{"compound": "Fe₂GaGe", "space_group": "Fm3̄m, cubic", "method": "PBEsol+DMFT", "electronic specific heat coefficient C_el/T [mJ/(mol K²)]": 15.576}
{"compound": "CsMo₂O₈Sc", "space_group": "P3̄m1, trigonal", "method": "PBEsol, harmonic", "ω_upper/ω_lower for the first phonon band gap (PBEsol, 1 if none)": 1.36, "harmonic ZPVE at the GGA-PBEsol level [meV atom⁻¹]": 64.8, "vibrational entropy at 298 K (PBEsol) [J/(mol K)]": 319}
{"compound": "MnSe₆Tl₂U₂", "space_group": "C2/m, monoclinic", "method": "r2SCAN+rVV10", "energy above hull (E_hull) [meV atom⁻¹]": 43, "cohesive energy per atom [eV per atom]": 4.42, "total density of states (TDOS) at E_F [per eV per atom]": 0.21, "γ_bare [mJ/(mol K²)]": 5.4, "density [g/cm3]": 7.14, "E_form (SOC) [eV per atom]": -1.087}
{"compound": "HfN₂V₂", "space_group": "Immm, orthorhombic", "system": "on the lattice of HfTi2N2", "method": "PBEsol+DMFT", "electronic specific heat coefficient C_el/T [mJ/(mol K²)]": 12.655}
{"compound": "Co₅Ni₃Pt₂", "space_group": "P3m1, trigonal", "system": "at 20 GPa", "method": "PBEsol+DMFT", "electronic specific heat coefficient C_el/T [mJ/(mol K²)]": 160.4}
{"compound": "Ru3Co2Ni", "space_group": "P3m1", "method": "PBEsol+DMFT", "electronic specific heat coefficient C_el/T [mJ/(mol K²)]": 60.06}
{"compound": "Au₂BaMg₉", "space_group": "I4₁/amd, tetragonal", "method": "r²SCAN", "energy above hull (E_hull) [meV atom⁻¹]": 0.0, "cohesive energy per atom [eV per atom]": 2.35, "total density of states (TDOS) at E_F [per eV per atom]": 0.48, "γ_bare [mJ/(mol K²)]": 13.6, "density [g/cm3]": 4.46, "E_form (SOC) [eV per atom]": -0.332}
{"compound": "Mg₄N₄Zr", "space_group": "P1̄, triclinic", "method": "r2SCAN, quasi-harmonic to first order, at constant pressure, with the electrons' part, if any", "heat capacity at constant pressure at 300 K (r2SCAN) [J/(mol K)]": 171.9}
{"compound": "Co₆Dy₃Sn₅", "space_group": "Immm, orthorhombic", "method": "r²SCAN", "energy above hull (E_hull) [meV atom⁻¹]": 55, "total density of states (TDOS) at E_F [per eV per atom]": 0.61, "γ_bare [mJ/(mol K²)]": 20.3, "density [g/cm3]": 9.21, "total magnetic moment without the 4f contribution [μB per formula unit]": 0.00, "E_form (SOC) [eV per atom]": -0.337}
{"compound": "MgTiAuCu", "space_group": "F-43m", "method": "PBEsol+DMFT", "electronic specific heat coefficient C_el/T [mJ/(mol K²)]": 6.484}
{"compound": "AuBe5-type Ni₅Zr", "method": "PBEsol+DMFT", "electronic specific heat coefficient C_el/T [mJ/(mol K²)]": 36.480, "experiment": "Sommerfeld coefficient = 34.5 mJ/(mol K²) (AuBe5 type)"}
{"compound": "C₂FeNb₄S₄", "space_group": "P2/m, monoclinic", "method": "r²SCAN", "energy above hull (E_hull) [meV atom⁻¹]": 18, "cohesive energy per atom [eV per atom]": 6.17, "total density of states (TDOS) at E_F [per eV per atom]": 0.28, "γ_bare [mJ/(mol K²)]": 7.4, "density [g/cm3]": 5.84}